First-principles data

DFT-r2SCAN gives Cu3GaO3 (P1, no. 1) a conventional cell volume (Z = 10) of 769.3 Å³.
DFT-PBEsol predicts that Ti2Pt3 (Cmcm, no. 63) has a conventional cell volume (Z = 4) of 305.6 Å³ and a volume per atom of 15.28 Å³.
MACE-MPA-0 (machine-learned potential) predicts that In3AlN4 (P3m1, no. 156) has a conventional cell volume of 117.9 Å³ and a number of formula units Z of 1.
PET-OMat-S (machine-learned potential) predicts that HfW3C2N2 (C2/m, no. 12) has a conventional cell volume of 175.8 Å³, a number of formula units Z of 2 and a volume per atom of 10.99 Å³.
DFT-r2SCAN predicts that pyrite-type MgTe2 (Pa-3, no. 205) has a conventional cell volume (Z = 4) of 354.7 Å³.
r2SCAN+rVV10 predicts that L12 TiNi3 (Pm-3m, no. 221) has a conventional cell volume (4 atoms) of 45.14 Å³.
MACE-MPA-0 (machine-learned potential) predicts that Pd2CuIn (P4/mmm, no. 123) has a conventional cell volume of 63.09 Å³ and a number of atoms in the cell of 4.
MACE-MPA-0 (machine-learned potential) predicts that zinc-blende CdO has a conventional cell volume of 136.6 Å³ and a number of atoms in the cell of 8.
DFT-r2SCAN gives Co2B (I4/mcm, no. 140) a conventional cell volume (Z = 4) of 103.1 Å³ and a volume per atom of 8.596 Å³.
DFT-r2SCAN gives YNiIr3Zn (P-6m2, no. 187) a conventional cell volume (6 atoms) of 96.96 Å³.
DFT-r2SCAN predicts that Li7Pd4Ga5 (P-43m, no. 215) has a conventional cell volume of 223.4 Å³ and a number of formula units Z of 1.
DFT-PBEsol predicts that TiIrO4 (Cmmm) has a conventional cell volume (12 atoms) of 126.3 Å³.
DFT-r2SCAN gives Mn2TiGa (P4/mmm, no. 123) a conventional cell volume of 54.36 Å³ and a number of formula units Z of 1.
MACE-MPA-0+D3(BJ) (machine-learned potential) predicts that HfGe3O8 (Cm, no. 8) has a conventional cell volume of 285.1 Å³, a number of atoms in the cell of 24 and a volume per atom of 11.88 Å³.
DFT-PBE predicts that Ge2Sn5C (Pm, no. 6) has a conventional cell volume of 223.1 Å³, a number of atoms in the cell of 8 and a volume per atom of 27.89 Å³.
DFT-r2SCAN predicts that CsNa2Pb2F7 (I4/mmm) has a conventional cell volume (24 atoms) of 465.4 Å³.
PET-OMat-S (machine-learned potential) predicts that TaMn3Zn4 (Cmmm, no. 65) has a conventional cell volume (Z = 2) of 227.6 Å³ and a volume per atom of 14.22 Å³.
PET-MAD-S 1.6 (machine-learned potential) gives Ga2Al3As3Sb2 (Imm2, no. 44) a conventional cell volume of 507.1 Å³ and a number of atoms in the cell of 20.
DFT-r2SCAN gives Sc3BN4 (P21/m, no. 11) a conventional cell volume (Z = 2) of 183.7 Å³.
MACE-MPA-0+D3(BJ) (machine-learned potential) gives TeSeO4 (Pmm2, no. 25) a conventional cell volume (Z = 2) of 191.2 Å³.
DFT-PBE predicts that ZrTiGe2S8 (Immm, no. 71) has a conventional cell volume of 501.2 Å³ and a number of atoms in the cell of 24.
rev-vdW-DF2 gives BaMgH4 (Cmcm, no. 63) a conventional cell volume of 319.9 Å³ and a number of atoms in the cell of 24.
DFT-r2SCAN predicts that La3Ni (Pnma) has a conventional cell volume (16 atoms) of 490.1 Å³.
DFT-r2SCAN gives BeMg2O3 (Imm2, no. 44) a conventional cell volume (Z = 2) of 120.3 Å³.
DFT-PBEsol gives CdPb4SeTe4 (Imm2, no. 44) a conventional cell volume (Z = 2) of 638.8 Å³.
DFT-r2SCAN gives Sr6N2BiSb (Fm-3m, no. 225) a conventional cell volume of 1133 Å³, a number of formula units Z of 4 and a volume per atom of 28.32 Å³.
DFT-r2SCAN predicts that Lu2Pd2In (P4/mbm) has a conventional cell volume of 207.9 Å³ and a number of atoms in the cell of 10.
r2SCAN+rVV10 predicts that HgGaBr (P3m1) has a conventional cell volume of 84.93 Å³ and a number of formula units Z of 1.
DFT-r2SCAN gives Ni6B2P (Immm, no. 71) a conventional cell volume of 334.4 Å³ and a number of atoms in the cell of 36.
r2SCAN+rVV10 predicts that As7Te7Cl6F (R3) has a conventional cell volume (hexagonal axes, 63 atoms) of 1687 Å³.
MACE-MPA-0 (machine-learned potential) predicts that Fe2Ir4GaAl (P4/mmm, no. 123) has a conventional cell volume of 111.8 Å³ and a number of atoms in the cell of 8.
HSEsol predicts that B2 PdAl (Pm-3m, no. 221) has a conventional cell volume of 27.82 Å³ and a number of formula units Z of 1.